Computed values

Formula	Space group	Method	Remark	Result
YPaO4	R-3m	r2SCAN	-	unit cell volume (hexagonal axes) 234.0 Å³; number of atoms in the cell 18
HInO	P-1	rev-vdW-DF2	-	unit cell volume 93.93 Å³; number of atoms in the cell 6; volume per atom 15.65 Å³
Ge7Si3	Cm	optB88-vdW	-	unit cell volume 457.9 Å³; number of formula units Z 2
Fe5Ga	C2/m	PBEsol	-	unit cell volume 136.0 Å³; number of atoms in the cell 12
Sn3PtO8	Immm	PBEsol	-	unit cell volume (Z = 2) 284.6 Å³
AsCu6Se2	C2/c	r2SCAN	-	unit cell volume (36 atoms) 576.4 Å³
Pb2Zn2BiSbF2	P4mm	PBEsol	-	unit cell volume 173.6 Å³; number of formula units Z 1
MgTe2Zn	Pmn21	MACE-MPA-0 (machine-learned potential)	-	unit cell volume (8 atoms) 258.2 Å³
C4N4PbS4Sr	C2	HSE06	-	unit cell volume (Z = 2) 549.4 Å³
O5Pd2TiTl	P4mm	r2SCAN	-	unit cell volume (Z = 1) 124.9 Å³
YGa	Cmcm	LDA	-	unit cell volume 179.3 Å³; number of formula units Z 4; volume per atom 22.41 Å³
Ga4Mg	Imma	r2SCAN	-	unit cell volume (20 atoms) 360.2 Å³
CsORb	P2/m	r2SCAN	-	unit cell volume (Z = 2) 191.9 Å³
Zr3Si3N8	P31c	PET-OMAD-S (machine-learned potential)	-	unit cell volume 376.9 Å³; number of atoms in the cell 28
Y2ScAlO6	C2/m	CAM-B3LYP	-	unit cell volume 225.9 Å³; number of formula units Z 2
Al2As3In4P3	P3m1	PBEsol	-	unit cell volume 299.5 Å³; number of formula units Z 1
Na2FeO4	Cmcm	r2SCAN	-	unit cell volume 374.4 Å³; number of atoms in the cell 28
Ge2NiPd	P21/m	PET-MAD-S 1.6 (machine-learned potential)	-	unit cell volume 118.2 Å³; number of atoms in the cell 8; volume per atom 14.78 Å³
L12 HfIr3	-	PET-OMAD-S (machine-learned potential)	-	unit cell volume 60.31 Å³; number of atoms in the cell 4; volume per atom 15.08 Å³
GaI6Re	P21/m	r2SCAN+rVV10	-	unit cell volume (Z = 6) 2048 Å³
FeInRh2	R-3m	SevenNet-0 (machine-learned potential)	not the ground state	unit cell volume (hexagonal axes, Z = 3) 184.0 Å³
BiHf2NaO6	C2/m	PBEsol	-	unit cell volume (20 atoms) 329.3 Å³; volume per atom 16.47 Å³
GePbSeTe	P4/mmm	PBEsol	-	unit cell volume 111.8 Å³; number of atoms in the cell 4
Si5Sn2	R3m	PBEsol	-	unit cell volume (hexagonal axes) 1000 Å³; number of formula units Z 6; volume per atom 23.82 Å³
AuCu4In	F-43m	r2SCAN	-	unit cell volume 336.7 Å³; number of formula units Z 4; volume per atom 14.03 Å³
HfSe4Zr	I-4m2	PET-OMat-S (machine-learned potential)	-	unit cell volume (12 atoms) 325.5 Å³
CdPSe3	R-3	rVV10	-	unit cell volume (hexagonal axes, Z = 6) 763.4 Å³
NSc3Se	Cmcm	r2SCAN	-	unit cell volume 326.6 Å³; number of atoms in the cell 20; volume per atom 16.33 Å³
BaCaAg4Si4	Cmmm	HSE06	-	unit cell volume 411.8 Å³; number of atoms in the cell 20; volume per atom 20.59 Å³
MgSe2Zn	Pmn21	PBEsol	-	unit cell volume 193.6 Å³; number of formula units Z 2; volume per atom 24.19 Å³
Hf3PtS3Se5	P3m1	rVV10	-	unit cell volume 284.9 Å³; number of formula units Z 1
SrZn2Bi2	P-3m1	LDA	-	unit cell volume (Z = 1) 136.4 Å³